compound	symmetry	functional	peak p-type ZT at 600 K with the lattice thermal conductivity scaled from 300 K
CuCd$_2$GaTe$_4$	I$\bar{4}$2m	derived from AMSET without the carriers' screening of phonons (r2SCAN's bands fitted to HSE06's, with spin-orbit coupling), and from the phonons' Boltzmann equation (r2SCAN+rVV10)	0.411
CuBe$_2$GaSe$_4$	I$\bar{4}$2m	derived from AMSET without the carriers' screening of phonons (r2SCAN's bands fitted to HSE06's, with spin-orbit coupling), and from the phonons' Boltzmann equation (r2SCAN)	0.103